half-Heusler TaRuSb
functional: r²SCAN
unit cell volume: 233.0 Å³
number of formula units Z: 4